* Ba5PdAu (C2/c): DFT-r2SCAN energy above the ground-state hull 81 meV atom⁻¹, atomization energy per atom 2.89 eV/atom, Fermi-level density of states 0.53 per eV per atom, bare Sommerfeld coefficient 8.75 mJ/(mol K²), density 4.64 g/cc, energy of formation including the spin-orbit interaction -0.359 eV/atom
* tetragonal Fr$_{3}$PoF$_{8}$ (I$\bar{4}$2m, No. 121): DFT-r2SCAN energy above the ground-state hull 0.0 meV atom⁻¹, Fermi-level density of states 0.04 per eV per atom, bare Sommerfeld coefficient 1.1 mJ/(mol K²), density 6.58 g/cc, energy of formation including the spin-orbit interaction -2.485 eV/atom
* orthorhombic Zr$_{4}$IrN$_{2}$ (Cmcm, No. 63): DFT-r2SCAN energy above the ground-state hull 22 meV atom⁻¹, atomization energy per atom 7.08 eV/atom, Fermi-level density of states 0.41 per eV per atom, bare Sommerfeld coefficient 6.72 mJ/(mol K²), density 8.89 g/cc, energy of formation including the spin-orbit interaction -1.444 eV/atom
* monoclinic iron disilicide (FeSi2) (C2/m, No. 12): DFT-r2SCAN energy above the ground-state hull 136 meV atom⁻¹, atomization energy per atom 4.81 eV/atom, Fermi-level density of states 0.31 per eV per atom, bare Sommerfeld coefficient 2.22 mJ/(mol K²), density 5.15 g/cc [measured: FeSi2 (Cmce): density 4.75 g/cm³ (pycnometry)]
* 3R-calcium disilicide (CaSi2) (R$\bar{3}$m, No. 166): DFT-r2SCAN energy above the ground-state hull 0.0 meV atom⁻¹, atomization energy per atom 4.24 eV/atom, Fermi-level density of states 0.22 per eV per atom, bare Sommerfeld coefficient 1.56 mJ/(mol K²), density 2.38 g/cc [measured: CaSi2 (C12, R-3m): density 2.5 g/cm³]
* orthorhombic HfIr$_{3}$Zn$_{2}$ (Cmmm, No. 65): DFT-r2SCAN energy above the ground-state hull 23 meV atom⁻¹, atomization energy per atom 5.74 eV/atom, Fermi-level density of states 0.19 per eV per atom, bare Sommerfeld coefficient 2.64 mJ/(mol K²), density 16.62 g/cc, energy of formation including the spin-orbit interaction -0.609 eV/atom
* Ti3Rh2Sn3 (P-62m): DFT-r2SCAN energy above the ground-state hull 81 meV atom⁻¹, atomization energy per atom 4.88 eV/atom, Fermi-level density of states 0.67 per eV per atom, bare Sommerfeld coefficient 12.64 mJ/(mol K²), density 8.22 g/cc, energy of formation including the spin-orbit interaction -0.537 eV/atom
* PtCu2Au2 (Cmmm): DFT-r2SCAN energy above the ground-state hull 16 meV atom⁻¹, atomization energy per atom 4.15 eV/atom, Fermi-level density of states 0.32 per eV per atom, bare Sommerfeld coefficient 3.85 mJ/(mol K²), density 15.86 g/cc, energy of formation including the spin-orbit interaction -0.090 eV/atom
* Ca2LaMg9 (R-3m): DFT-r2SCAN energy above the ground-state hull 22 meV atom⁻¹, atomization energy per atom 2.06 eV/atom, Fermi-level density of states 0.65 per eV per atom, bare Sommerfeld coefficient 18.2 mJ/(mol K²), density 2.22 g/cc
* SrZn2In2 (I4/mmm): DFT-r2SCAN energy above the ground-state hull 77 meV atom⁻¹, atomization energy per atom 2.25 eV/atom, Fermi-level density of states 0.34 per eV per atom, bare Sommerfeld coefficient 4.05 mJ/(mol K²), density 6.14 g/cc
* rhombohedral ScPd$_{2}$Zn$_{9}$ (R$\bar{3}$m, No. 166): DFT-r2SCAN energy above the ground-state hull 81 meV atom⁻¹, atomization energy per atom 2.41 eV/atom, Fermi-level density of states 0.27 per eV per atom, bare Sommerfeld coefficient 7.7 mJ/(mol K²), density 8.00 g/cc
* rhombohedral K$_{4}$NaPa$_{3}$Se$_{8}$ (R$\bar{3}$m, No. 166): r2SCAN+rVV10 energy above the ground-state hull 25 meV atom⁻¹, atomization energy per atom 4.54 eV/atom, Fermi-level density of states 0.39 per eV per atom, bare Sommerfeld coefficient 14.9 mJ/(mol K²), density 5.29 g/cc, energy of formation including the spin-orbit interaction -1.600 eV/atom
* SrCa3Ru4O12 (Pm): DFT-r2SCAN energy above the ground-state hull 8 meV atom⁻¹, atomization energy per atom 5.43 eV/atom, Fermi-level density of states 0.34 per eV per atom, bare Sommerfeld coefficient 16.0 mJ/(mol K²), density 5.78 g/cc
* tetragonal MgNiPtZn (I$\bar{4}$m2, No. 119): DFT-r2SCAN energy above the ground-state hull 83 meV atom⁻¹, atomization energy per atom 3.88 eV/atom, Fermi-level density of states 0.28 per eV per atom, bare Sommerfeld coefficient 2.68 mJ/(mol K²), density 10.42 g/cc, energy of formation including the spin-orbit interaction -0.484 eV/atom
* monoclinic Pu$_{5}$S$_{6}$ (C2/m, No. 12): DFT-r2SCAN energy above the ground-state hull 39 meV atom⁻¹, atomization energy per atom 5.24 eV/atom, Fermi-level density of states 0.44 per eV per atom, bare Sommerfeld coefficient 11.3 mJ/(mol K²), density 8.56 g/cc, energy of formation including the spin-orbit interaction -2.110 eV/atom
* tetragonal AuSn$_{5}$P$_{4}$ (I4/mmm, No. 139): DFT-r2SCAN energy above the ground-state hull 62 meV atom⁻¹, atomization energy per atom 3.34 eV/atom, Fermi-level density of states 0.39 per eV per atom, bare Sommerfeld coefficient 9.2 mJ/(mol K²), density 6.98 g/cc, energy of formation including the spin-orbit interaction -0.004 eV/atom